[r²SCAN+U] CoNa4O3 (#9): me* (9° from a*) = 0.55 m_e, electron effective mass along [010] = 0.59 m_e, me* at 9° from c = 0.64 m_e